Calculated properties

Cd4Se2TeS (space group Pm) by Stillinger-Weber (force field) → unit cell volume 227.3 Å³, number of formula units Z 1
Co2Ni6Cu2H5 (space group P-3m1) by GGA-PBEsol → unit cell volume 116.1 Å³, number of formula units Z 1
rock-salt AlAs (space group Fm-3m) by GGA-PBE → unit cell volume (8 atoms) 149.7 Å³, volume per atom 18.71 Å³
In2HfCl6 (space group P-3m1) by r2SCAN+rVV10 → unit cell volume 242.4 Å³, number of formula units Z 1
Cu2InGaTe4 (space group I-4) by GGA-PBEsol → unit cell volume 451.1 Å³, number of formula units Z 2
CrInTe4 (space group P2/m) by SevenNet-l3i5 (machine-learned potential) → unit cell volume (Z = 1) 177.7 Å³
Co3Ge2 (space group R-3m) by GGA-PBEsol → unit cell volume (hexagonal axes) 372.1 Å³, number of atoms in the cell 30, volume per atom 12.40 Å³
GaSe (gallium selenide) (space group C2/m) by r2SCAN+rVV10 → unit cell volume 592.5 Å³, number of atoms in the cell 24